r²SCAN run on WPd5Ag2 [I4/mmm] finished: states at the Fermi level per eV per atom of its element (W 5d) = 2.23, states at the Fermi level per eV per atom of its element (Pd 4d) = 0.40, states at the Fermi level per eV per atom of its element (Ag 4d) = 0.11
r²SCAN+rVV10 run on ordered HfTe1.5Se0.5 [P-3m1] finished: states at the Fermi level per eV per atom of its element (Hf 5d) = 0.10, states at the Fermi level per eV per atom of its element (Te 5s) = 0.001, states at the Fermi level per eV per atom of its element (Te 5p) = 0.064, states at the Fermi level per eV per atom of its element (Se 4p) = 0.024
r²SCAN+rVV10 run on LaAuSb [P3m1] finished: states at the Fermi level per eV per atom of its element (La 5d) = 1.12, states at the Fermi level per eV per atom of its element (La 4f) = 0.098, states at the Fermi level per eV per atom of its element (Au 5d) = 0.092, states at the Fermi level per eV per atom of its element (Sb 5s) = 0.013, states at the Fermi level per eV per atom of its element (Sb 5p) = 0.19
r²SCAN run on TlNiUS3 [Cmcm] finished: states at the Fermi level per eV per atom of its element (Tl 6s) = 0.001, states at the Fermi level per eV per atom of its element (Tl 6p) = 0.018, states at the Fermi level per eV per atom of its element (Ni 3d) = 0.39, states at the Fermi level per eV per atom of its element (U 6d) = 0.073, states at the Fermi level per eV per atom of its element (U 5f) = 0.91, states at the Fermi level per eV per atom of its element (S 3p) = 0.057
r²SCAN run on ScRh4CuAl2 [P4/mmm] finished: states at the Fermi level per eV per atom of its element (Sc 3d) = 0.19, states at the Fermi level per eV per atom of its element (Rh 4d) = 0.48, states at the Fermi level per eV per atom of its element (Cu 3d) = 0.29, states at the Fermi level per eV per atom of its element (Al 3p) = 0.18
r²SCAN run on Ag2IrO4 [C2/m] finished: states at the Fermi level per eV per atom of its element (Ag 4d) = 0.18, states at the Fermi level per eV per atom of its element (Ir 5d) = 1.08, states at the Fermi level per eV per atom of its element (O 2p) = 0.37
r²SCAN run on Sc6RhAg5 [Cmmm] finished: states at the Fermi level per eV per atom of its element (Sc 3d) = 0.85, states at the Fermi level per eV per atom of its element (Rh 4d) = 0.25, states at the Fermi level per eV per atom of its element (Ag 4d) = 0.072
r²SCAN run on BaMgPdSn2 [I-4m2] finished: states at the Fermi level per eV per atom of its element (Ba 5d) = 0.38, states at the Fermi level per eV per atom of its element (Pd 4d) = 0.28, states at the Fermi level per eV per atom of its element (Sn 5s) = 0.043, states at the Fermi level per eV per atom of its element (Sn 5p) = 0.52
r²SCAN run on ErCu4Cd [F-43m] finished: states at the Fermi level per eV per atom of its element (Er 5d) = 0.69, states at the Fermi level per eV per atom of its element (Cu 3d) = 0.11, states at the Fermi level per eV per atom of its element (Cd 4d) = 0.007
r²SCAN run on SrCa3Co [P21/m] finished: states at the Fermi level per eV per atom of its element (Sr 4d) = 0.83, states at the Fermi level per eV per atom of its element (Ca 3d) = 0.43, states at the Fermi level per eV per atom of its element (Co 3d) = 0.58
r²SCAN run on C40 titanium disilicide finished: states at the Fermi level per eV per atom of its element (Ti 3d) = 0.78, states at the Fermi level per eV per atom of its element (Si 3p) = 0.14
r²SCAN run on Ca8Al2Ge [Immm] finished: states at the Fermi level per eV per atom of its element (Ca 3d) = 0.31, states at the Fermi level per eV per atom of its element (Al 3p) = 0.11, states at the Fermi level per eV per atom of its element (Ge 4s) = 0.008, states at the Fermi level per eV per atom of its element (Ge 4p) = 0.086
r²SCAN run on HfCrRh14 [P4/mmm] finished: states at the Fermi level per eV per atom of its element (Hf 5d) = 0.29, states at the Fermi level per eV per atom of its element (Cr 3d) = 0.78, states at the Fermi level per eV per atom of its element (Rh 4d) = 1.07
r²SCAN+rVV10 run on Bi3As [Pmm2] finished: states at the Fermi level per eV per atom of its element (Bi 6s) = 0.011, states at the Fermi level per eV per atom of its element (Bi 6p) = 0.074, states at the Fermi level per eV per atom of its element (As 4s) = 0.007, states at the Fermi level per eV per atom of its element (As 4p) = 0.050
r²SCAN run on Ti2CoIr9 [P4/mmm] finished: states at the Fermi level per eV per atom of its element (Ti 3d) = 0.27, states at the Fermi level per eV per atom of its element (Co 3d) = 0.54, states at the Fermi level per eV per atom of its element (Ir 5d) = 0.68
r²SCAN run on Sr3Pd4Ga4 [I-43m] finished: states at the Fermi level per eV per atom of its element (Sr 4d) = 0.22, states at the Fermi level per eV per atom of its element (Pd 4d) = 0.11, states at the Fermi level per eV per atom of its element (Ga 4s) = 0.046, states at the Fermi level per eV per atom of its element (Ga 4p) = 0.30